Sr5Sn3 (space group #140)
functional: r2SCAN with spin–orbit coupling
remark: The undoped crystal's own electrons and holes change the coefficient by 10 μV/K or more up to 10²¹ per cm³ at 300 K, up to 10²¹ at 600 K and up to 10²¹ at 900 K, and the second set's often at heavier doping and lower temperature too. Those values, of which some even have their sign reversed, hang on the overlap, and on giving electrons and holes the same relaxation time. r2SCAN can close a real gap. HSE06 gives these bands no gap
intrinsic Seebeck coefficient along the a axis at 300 K: -17 uV/K
intrinsic Seebeck coefficient along the a axis at 600 K: -64 uV/K
intrinsic Seebeck coefficient along the a axis at 900 K: -81 uV/K

PdSO3 (space group #11)
functional: r2SCAN with spin–orbit coupling
remark: The undoped crystal's own electrons and holes change the coefficient by 10 μV/K or more up to 10¹⁹ per cm³ at 900 K, and the second set's often at heavier doping and lower temperature too. Those values hang on the gap, and on giving electrons and holes the same relaxation time. r2SCAN usually makes a gap too narrow. HSE06 gives these bands a gap of 2.38 eV
Seebeck coefficient along the most conductive principal axis at 600 K without doping: -630 uV/K
Seebeck coefficient along the most conductive principal axis at 900 K without doping: -494 uV/K
undoped Seebeck coefficient along the second-best conducting direction at 600 K: -698 uV/K
undoped Seebeck coefficient along the second-best conducting direction at 900 K: -510 uV/K
intrinsic S at T = 600 K along the principal axis with the smallest σ: 948 uV/K
intrinsic S at T = 900 K along the principal axis with the smallest σ: 683 uV/K

Ag2Mg2TeO6 (space group C2/m)
functional: r2SCAN with spin–orbit coupling
Seebeck coefficient along the most conductive principal axis at 900 K without doping: -667 uV/K
undoped Seebeck coefficient along the second-best conducting direction at 900 K: -448 uV/K
intrinsic S at T = 900 K along the principal axis with the smallest σ: -531 uV/K

Ba2ZrS4 (space group #139)
functional: HSE06 with spin–orbit coupling
thermoelectric power of the undoped crystal at 900 K: -547 uV/K

α-CaGe2
functional: HSE06 with spin–orbit coupling
intrinsic Seebeck coefficient along the a axis at 300 K: -45 uV/K
intrinsic Seebeck coefficient along the a axis at 600 K: -80 uV/K
intrinsic Seebeck coefficient along the a axis at 900 K: -101 uV/K
intrinsic Seebeck coefficient along the c axis at 300 K: -9 uV/K
intrinsic Seebeck coefficient along the c axis at 600 K: -11 uV/K
intrinsic Seebeck coefficient along the c axis at 900 K: -6 uV/K

WMoS4 (space group #38)
functional: r2SCAN with spin–orbit coupling
remark: The undoped crystal's own electrons and holes change the coefficient by 10 μV/K or more up to 10¹⁸ per cm³ at 900 K, and the second set's often at heavier doping and lower temperature too. Those values hang on the gap, and on giving electrons and holes the same relaxation time. r2SCAN usually makes a gap too narrow. HSE06 gives these bands a gap of 1.49 eV
thermoelectric power of the undoped crystal at 600 K: -83 uV/K
thermoelectric power of the undoped crystal at 900 K: -36 uV/K

BaInGeF (space group #129)
functional: HSE06 with spin–orbit coupling
intrinsic Seebeck coefficient along the a axis at 600 K: 5 uV/K
intrinsic Seebeck coefficient along the a axis at 900 K: 14 uV/K

Tl3BSe3 (space group #11)
functional: r2SCAN with spin–orbit coupling
remark: The undoped crystal's own electrons and holes change the coefficient by 10 μV/K or more up to 10¹⁸ per cm³ at 900 K, and the second set's often at heavier doping and lower temperature too. Those values hang on the gap, and on giving electrons and holes the same relaxation time. r2SCAN usually makes a gap too narrow. HSE06 gives these bands a gap of 1.10 eV
Seebeck coefficient along the most conductive principal axis at 600 K without doping: -267 uV/K
Seebeck coefficient along the most conductive principal axis at 900 K without doping: -245 uV/K
undoped Seebeck coefficient along the second-best conducting direction at 600 K: 259 uV/K
undoped Seebeck coefficient along the second-best conducting direction at 900 K: 154 uV/K
intrinsic S at T = 600 K along the principal axis with the smallest σ: -415 uV/K
intrinsic S at T = 900 K along the principal axis with the smallest σ: -282 uV/K

HfNb3O6 (space group #148)
functional: r2SCAN with spin–orbit coupling
remark: The undoped crystal's own electrons and holes change the coefficient by 10 μV/K or more up to 10¹⁸ per cm³ at 900 K, and the second set's often at heavier doping and lower temperature too. Those values hang on the gap, and on giving electrons and holes the same relaxation time. r2SCAN usually makes a gap too narrow. HSE06 gives these bands a gap of 2.00 eV
intrinsic Seebeck coefficient along the a axis at 900 K: 367 uV/K
intrinsic Seebeck coefficient along the c axis at 900 K: -24 uV/K

Zr2NiAs2 (space group #194)
functional: HSE06 with spin–orbit coupling
thermoelectric power of the undoped crystal at 300 K: -13 uV/K
thermoelectric power of the undoped crystal at 600 K: -25 uV/K
thermoelectric power of the undoped crystal at 900 K: -32 uV/K

Ag2CuAsO4 (space group #1)
functional: r2SCAN with spin–orbit coupling
remark: The undoped crystal's own electrons and holes change the coefficient by 10 μV/K or more up to 10¹⁸ per cm³ at 300 K, up to 10²⁰ at 600 K and up to 10²¹ at 900 K, and the second set's often at heavier doping and lower temperature too. Those values, of which some even have their sign reversed, hang on the gap, and on giving electrons and holes the same relaxation time. r2SCAN usually makes a gap too narrow. HSE06 gives these bands a gap of 1.07 eV
thermoelectric power of the undoped crystal at 300 K: -328 uV/K
thermoelectric power of the undoped crystal at 600 K: -214 uV/K
thermoelectric power of the undoped crystal at 900 K: -183 uV/K

TeSe2 (space group #166)
functional: HSE06 with spin–orbit coupling
intrinsic Seebeck coefficient along the a axis at 300 K: -317 uV/K
intrinsic Seebeck coefficient along the a axis at 600 K: -132 uV/K
intrinsic Seebeck coefficient along the a axis at 900 K: -80 uV/K
intrinsic Seebeck coefficient along the c axis at 300 K: -59 uV/K
intrinsic Seebeck coefficient along the c axis at 600 K: -22 uV/K
intrinsic Seebeck coefficient along the c axis at 900 K: 20 uV/K

SnTeSe4 (space group #12)
functional: r2SCAN with spin–orbit coupling
remark: The undoped crystal's own electrons and holes change the coefficient by 10 μV/K or more up to 10¹⁸ per cm³ at 300 K, up to 10¹⁹ at 600 K and up to 10²⁰ at 900 K, and the second set's often at heavier doping and lower temperature too. Those values, of which some even have their sign reversed, hang on the gap, and on giving electrons and holes the same relaxation time. r2SCAN usually makes a gap too narrow. HSE06 gives these bands a gap of 0.47 eV
Seebeck coefficient along the most conductive principal axis at 300 K without doping: 144 uV/K
Seebeck coefficient along the most conductive principal axis at 600 K without doping: 73 uV/K
Seebeck coefficient along the most conductive principal axis at 900 K without doping: 31 uV/K
undoped Seebeck coefficient along the second-best conducting direction at 300 K: -268 uV/K
undoped Seebeck coefficient along the second-best conducting direction at 600 K: -194 uV/K
undoped Seebeck coefficient along the second-best conducting direction at 900 K: -155 uV/K

2H-BaNiO3
functional: r2SCAN+U with spin–orbit coupling
thermoelectric power of the undoped crystal at 900 K: 39 uV/K

Ag2Si2O5 (space group Pbcn)
functional: r2SCAN with spin–orbit coupling
thermoelectric power of the undoped crystal at 900 K: -799 uV/K

Sc3IrC4 (space group #12)
functional: r2SCAN with spin–orbit coupling
remark: The undoped crystal's own electrons and holes change the coefficient by 10 μV/K or more up to 10²¹ per cm³ at 300 K, up to 10²¹ at 600 K and up to 10²¹ at 900 K, and the second set's often at heavier doping and lower temperature too. Those values hang on the overlap, and on giving electrons and holes the same relaxation time. r2SCAN can close a real gap
Seebeck coefficient along the most conductive principal axis at 300 K without doping: 19 uV/K
Seebeck coefficient along the most conductive principal axis at 600 K without doping: 22 uV/K
Seebeck coefficient along the most conductive principal axis at 900 K without doping: 27 uV/K
undoped Seebeck coefficient along the second-best conducting direction at 300 K: 36 uV/K
undoped Seebeck coefficient along the second-best conducting direction at 600 K: 10 uV/K
undoped Seebeck coefficient along the second-best conducting direction at 900 K: -9 uV/K

Zr2Ni2GaSb (space group #122)
functional: HSE06 with spin–orbit coupling
intrinsic Seebeck coefficient along the a axis at 600 K: -250 uV/K
intrinsic Seebeck coefficient along the a axis at 900 K: -198 uV/K
intrinsic Seebeck coefficient along the c axis at 600 K: -360 uV/K
intrinsic Seebeck coefficient along the c axis at 900 K: -313 uV/K

Pb2PdBr6 (space group #14)
functional: r2SCAN with spin–orbit coupling
remark: The undoped crystal's own electrons and holes change the coefficient by 10 μV/K or more up to 10¹⁸ per cm³ at 900 K, and the second set's often at heavier doping and lower temperature too. Those values hang on the gap, and on giving electrons and holes the same relaxation time. r2SCAN usually makes a gap too narrow. HSE06 gives these bands a gap of 2.34 eV
Seebeck coefficient along the most conductive principal axis at 900 K without doping: 85 uV/K
undoped Seebeck coefficient along the second-best conducting direction at 600 K: -197 uV/K
undoped Seebeck coefficient along the second-best conducting direction at 900 K: -31 uV/K
intrinsic S at T = 600 K along the principal axis with the smallest σ: -774 uV/K
intrinsic S at T = 900 K along the principal axis with the smallest σ: -506 uV/K

MgAs2 (space group I4122)
functional: r2SCAN with spin–orbit coupling
thermoelectric power of the undoped crystal at 600 K: -467 uV/K
thermoelectric power of the undoped crystal at 900 K: -384 uV/K

SnNb3S6 (space group #182)
functional: HSE06 with spin–orbit coupling
thermoelectric power of the undoped crystal at 300 K: 12 uV/K
thermoelectric power of the undoped crystal at 600 K: 23 uV/K
thermoelectric power of the undoped crystal at 900 K: 33 uV/K

SbAsSe3 (space group #11)
functional: r2SCAN with spin–orbit coupling
remark: The undoped crystal's own electrons and holes change the coefficient by 10 μV/K or more up to 10¹⁹ per cm³ at 600 K and up to 10²⁰ at 900 K, and the second set's often at heavier doping and lower temperature too. Those values, of which some even have their sign reversed, hang on the gap, and on giving electrons and holes the same relaxation time. r2SCAN usually makes a gap too narrow. HSE06 gives these bands a gap of 0.54 eV
thermoelectric power of the undoped crystal at 300 K: -134 uV/K
thermoelectric power of the undoped crystal at 600 K: -62 uV/K
thermoelectric power of the undoped crystal at 900 K: -46 uV/K

HgSnS (space group Cmcm)
functional: HSE06 with spin–orbit coupling
intrinsic Seebeck coefficient along the c axis at 300 K: 2 uV/K
intrinsic Seebeck coefficient along the c axis at 600 K: 13 uV/K
intrinsic Seebeck coefficient along the c axis at 900 K: 27 uV/K

Cd2As3I (space group #15)
functional: HSE06 with spin–orbit coupling
thermoelectric power of the undoped crystal at 900 K: -484 uV/K

W3Se2S4 (space group #156)
functional: r2SCAN with spin–orbit coupling
remark: The undoped crystal's own electrons and holes change the coefficient by 10 μV/K or more up to 10¹⁹ per cm³ at 900 K, and the second set's often at heavier doping and lower temperature too. Those values hang on the gap, and on giving electrons and holes the same relaxation time. r2SCAN usually makes a gap too narrow. HSE06 gives these bands a gap of 1.06 eV
thermoelectric power of the undoped crystal at 600 K: -210 uV/K
thermoelectric power of the undoped crystal at 900 K: -174 uV/K

Al5C3N (space group #194)
functional: r2SCAN with spin–orbit coupling
intrinsic Seebeck coefficient along the a axis at 900 K: -709 uV/K

ZrS2 (space group #186)
functional: HSE06 with spin–orbit coupling
thermoelectric power of the undoped crystal at 900 K: -126 uV/K

layered LiRhO2 (space group #166)
functional: r2SCAN with spin–orbit coupling
intrinsic Seebeck coefficient along the a axis at 900 K: -696 uV/K
intrinsic Seebeck coefficient along the c axis at 900 K: -846 uV/K

MoO3 (space group Cmcm)
functional: r2SCAN with spin–orbit coupling
remark: The undoped crystal's own electrons and holes change the coefficient by 10 μV/K or more up to 10¹⁸ per cm³ at 300 K, up to 10²⁰ at 600 K and up to 10²⁰ at 900 K, and the second set's often at heavier doping and lower temperature too. Those values, of which some even have their sign reversed, hang on the gap, and on giving electrons and holes the same relaxation time. r2SCAN usually makes a gap too narrow. HSE06 gives these bands a gap of 1.10 eV
intrinsic Seebeck coefficient along the a axis at 300 K: -438 uV/K
intrinsic Seebeck coefficient along the a axis at 600 K: -242 uV/K
intrinsic Seebeck coefficient along the a axis at 900 K: -183 uV/K
undoped b-axis Seebeck coefficient at 300 K: -412 uV/K
undoped b-axis Seebeck coefficient at 600 K: -140 uV/K
undoped b-axis Seebeck coefficient at 900 K: -9 uV/K

Ba5Au2O8 (space group #139)
functional: r2SCAN with spin–orbit coupling
intrinsic Seebeck coefficient along the a axis at 900 K: -722 uV/K
intrinsic Seebeck coefficient along the c axis at 900 K: -259 uV/K

YSbS3 (space group #11)
functional: HSE06 with spin–orbit coupling
thermoelectric power of the undoped crystal at 900 K: -37 uV/K

SrYCuSe2S (space group #63)
functional: HSE06 with spin–orbit coupling
thermoelectric power of the undoped crystal at 900 K: -390 uV/K

Ag2CdGeS4 (space group Pmn21)
functional: HSE06 with spin–orbit coupling
thermoelectric power of the undoped crystal at 900 K: -715 uV/K